Computed values

compound  symmetry  functional  remark  result
Zr-Pt-Li-Zn compound Zr3Pt2LiZn3  P-62m, hexagonal  DFT (PBEsol)  -  cell volume V (9 atoms) 151.5 Å³
GeSb2Te4  I-4m2  DFT-LDA  -  cell volume V (14 atoms) 427.5 Å³
cesium sodium arsenide CsNa2As  Fm-3m, cubic  DFT (PBEsol)  -  cell volume V (16 atoms) 450.4 Å³
Fe-Rh compound Fe5Rh  Cmmm, orthorhombic  DFT (r2SCAN)  -  cell volume V 147.6 Å³; number of atoms in the cell 12
mercury cadmium sulfide HgCdS2  P4/mmm, tetragonal  PET-MAD-S 1.6 (machine-learned potential)  -  cell volume V 82.74 Å³; number of atoms in the cell 4; volume per atom 20.69 Å³
Ni3In2  P-3m1  DFT (PBEsol)  -  cell volume V 76.21 Å³; number of atoms in the cell 5
U-Co-Ni-In compound UCo2Ni2In  Imm2, orthorhombic  DFT (PBEsol)  -  cell volume V 162.9 Å³; number of atoms in the cell 12
Pb3SnSe3Te  Amm2  PET-MAD-S 1.6 (machine-learned potential)  -  cell volume V 487.9 Å³; number of atoms in the cell 16
barium gold phosphide Ba2AuP  Fm-3m, cubic  DFT (r2SCAN)  -  cell volume V (16 atoms) 488.7 Å³
La-Hf-Al compound LaHf2Al4  I4/mmm, tetragonal  DFT (PBEsol)  -  cell volume V (Z = 2) 287.2 Å³
Ta2TiCN2  Pm, monoclinic  PET-OMAD-S (machine-learned potential)  -  cell volume V (6 atoms) 66.68 Å³
cadmium zinc chloride CdZnCl4  C2/m, monoclinic  PBEsol+D3(BJ)  -  cell volume V 256.3 Å³; number of atoms in the cell 12; volume per atom 21.36 Å³
YScTaNbO8  P2, monoclinic  MACE-MPA-0 (machine-learned potential)  -  cell volume V (12 atoms) 151.6 Å³
InSe  Pnnm  r2SCAN+rVV10  -  cell volume V (8 atoms) 210.3 Å³
delafossite AgInO2  R-3m  DFT (PBEsol)  -  cell volume V (hexagonal axes, 12 atoms) 174.9 Å³
yttrium scandium zirconium nitride YSc3Zr2N6  C2/m, monoclinic  DFT (r2SCAN)  -  cell volume V 290.4 Å³; number of atoms in the cell 24; volume per atom 12.10 Å³
PbAtF  P4/nmm  r2SCAN+rVV10  -  cell volume V 166.9 Å³; number of formula units Z 2
Fe5Co2Pd2Ni  Amm2  EAM (force field)  doubtful: it relaxed to a cell whose proportions differ from the given one's by over 8%  cell volume V (Z = 2) 242.5 Å³
yttrium monochloride  R-3m, rhombohedral  DFT-LDA  -  cell volume V (hexagonal axes) 306.1 Å³; number of formula units Z 6
scandium copper oxide Sc3CuO  Cmcm, orthorhombic  DFT (r2SCAN)  -  cell volume V (20 atoms) 323.3 Å³; volume per atom 16.17 Å³
Chevrel-phase YMo6S8  R-3, rhombohedral  DFT (r2SCAN)  -  cell volume V (hexagonal axes) 819.0 Å³; number of formula units Z 3; volume per atom 18.20 Å³
Ca2MnO3  P-3m1  PET-OMat-S (machine-learned potential)  -  cell volume V 78.96 Å³; number of formula units Z 1; volume per atom 13.16 Å³
tantalum(V) oxide  Cmmm, orthorhombic  DFT (PBEsol)  -  cell volume V 190.2 Å³; number of formula units Z 2
ScCu3In2O6  C2/m  r2SCAN+rVV10  -  cell volume V (Z = 2) 318.3 Å³